First-principles data

1. YPd₉Zn₂ [P4/mmm]: r²SCAN absorptive part of the interband relative permittivity at 3 eV 11, absorptive part of the interband relative permittivity at 5 eV 6.8
2. Mg₃Cu₄ [I4/mmm]: r²SCAN absorptive part of the interband relative permittivity at 3 eV 6.3, absorptive part of the interband relative permittivity at 5 eV 3.6
3. ThRu₂Ge₂ [I4/mmm]: r²SCAN absorptive part of the interband relative permittivity at 3 eV 12, absorptive part of the interband relative permittivity at 5 eV 12
4. BaPt₂GeSi [P4/nmm]: r²SCAN absorptive part of the interband relative permittivity at 0.5 eV 52, absorptive part of the interband relative permittivity at 0.75 eV 52, absorptive part of the interband relative permittivity at 1 eV 37, absorptive part of the interband relative permittivity at 1.25 eV 22, absorptive part of the interband relative permittivity at 1.5 eV 26, absorptive part of the interband relative permittivity at 2 eV 14
5. CuAl₂ [Pnma]: r²SCAN absorptive part of the interband relative permittivity at 0.5 eV 94, absorptive part of the interband relative permittivity at 0.75 eV 69, absorptive part of the interband relative permittivity at 1 eV 45, absorptive part of the interband relative permittivity at 1.25 eV 30, absorptive part of the interband relative permittivity at 1.5 eV 34, absorptive part of the interband relative permittivity at 2 eV 27
6. Mg₃Si₂ [C2/c]: r²SCAN absorptive part of the interband relative permittivity at 0.5 eV 21, absorptive part of the interband relative permittivity at 0.75 eV 21, absorptive part of the interband relative permittivity at 1 eV 18, absorptive part of the interband relative permittivity at 1.25 eV 15, absorptive part of the interband relative permittivity at 1.5 eV 17, absorptive part of the interband relative permittivity at 2 eV 38
7. Y₂PdZn [P2₁/m]: r²SCAN absorptive part of the interband relative permittivity at 3 eV 5.7, absorptive part of the interband relative permittivity at 5 eV 5.7
8. YIrZn₂ [Pnma]: r²SCAN absorptive part of the interband relative permittivity at 3 eV 14, absorptive part of the interband relative permittivity at 5 eV 8.2
9. Sr2RhZn5 [I4mm]: r²SCAN absorptive part of the interband relative permittivity at 3 eV 5.9, absorptive part of the interband relative permittivity at 5 eV 3.5
10. Au₁₂Zn₃In [P4/mmm]: r²SCAN absorptive part of the interband relative permittivity at 3 eV 9.5, absorptive part of the interband relative permittivity at 5 eV 4.9
11. La4AuAl [P21/m]: r²SCAN absorptive part of the interband relative permittivity at 3 eV 8.9, absorptive part of the interband relative permittivity at 5 eV 5.4
12. TbIrIn [P-62m]: r²SCAN absorptive part of the interband relative permittivity at 0.5 eV 71, absorptive part of the interband relative permittivity at 0.75 eV 68, absorptive part of the interband relative permittivity at 1 eV 37, absorptive part of the interband relative permittivity at 1.25 eV 27, absorptive part of the interband relative permittivity at 1.5 eV 24, absorptive part of the interband relative permittivity at 2 eV 14
13. YPt₂GaAl [I4̄m2]: r²SCAN absorptive part of the interband relative permittivity at 3 eV 7.8, absorptive part of the interband relative permittivity at 5 eV 6.4
14. Hf2TiPd2Al5 [P4/mbm]: r²SCAN absorptive part of the interband relative permittivity at 0.5 eV 75, absorptive part of the interband relative permittivity at 0.75 eV 47, absorptive part of the interband relative permittivity at 1 eV 33, absorptive part of the interband relative permittivity at 1.25 eV 31, absorptive part of the interband relative permittivity at 1.5 eV 32, absorptive part of the interband relative permittivity at 2 eV 21
15. BaPt2In [P63/mmc]: r²SCAN absorptive part of the interband relative permittivity at 3 eV 7.7, absorptive part of the interband relative permittivity at 5 eV 4.6
16. AcPd₂Al₃ [P6/mmm]: r²SCAN absorptive part of the interband relative permittivity at 0.5 eV 29, absorptive part of the interband relative permittivity at 0.75 eV 19, absorptive part of the interband relative permittivity at 1 eV 16, absorptive part of the interband relative permittivity at 1.25 eV 16, absorptive part of the interband relative permittivity at 1.5 eV 16, absorptive part of the interband relative permittivity at 2 eV 20
17. PtAuZn₄ [C2/m]: r²SCAN absorptive part of the interband relative permittivity at 3 eV 11, absorptive part of the interband relative permittivity at 5 eV 7.2
18. Hf₂NbRu₅B₂ [P4/mbm]: r²SCAN absorptive part of the interband relative permittivity at 3 eV 27, absorptive part of the interband relative permittivity at 5 eV 15
19. TiNb₁₁ [Cmmm]: r²SCAN absorptive part of the interband relative permittivity at 3 eV 18, absorptive part of the interband relative permittivity at 5 eV 17
20. IrPdIn₂ [P4/mmm]: r²SCAN absorptive part of the interband relative permittivity at 3 eV 13, absorptive part of the interband relative permittivity at 5 eV 9.0
21. Pt3AgZn4 [Pmmm]: r²SCAN absorptive part of the interband relative permittivity at 3 eV 8.6, absorptive part of the interband relative permittivity at 5 eV 6.6
22. Ca2ScIn3 [Cmmm]: r²SCAN absorptive part of the interband relative permittivity at 0.5 eV 39, absorptive part of the interband relative permittivity at 0.75 eV 26, absorptive part of the interband relative permittivity at 1 eV 21, absorptive part of the interband relative permittivity at 1.25 eV 20, absorptive part of the interband relative permittivity at 1.5 eV 21, absorptive part of the interband relative permittivity at 2 eV 24
23. Ca₂Rh₄AlSi₃ [P4̄m2]: r²SCAN absorptive part of the interband relative permittivity at 0.5 eV 88, absorptive part of the interband relative permittivity at 0.75 eV 55, absorptive part of the interband relative permittivity at 1 eV 38, absorptive part of the interband relative permittivity at 1.25 eV 33, absorptive part of the interband relative permittivity at 1.5 eV 20, absorptive part of the interband relative permittivity at 2 eV 13
24. HfTiRuIr [F4̄3m]: r²SCAN absorptive part of the interband relative permittivity at 0.5 eV 62, absorptive part of the interband relative permittivity at 0.75 eV 27, absorptive part of the interband relative permittivity at 1 eV 18, absorptive part of the interband relative permittivity at 1.25 eV 16, absorptive part of the interband relative permittivity at 1.5 eV 15, absorptive part of the interband relative permittivity at 2 eV 19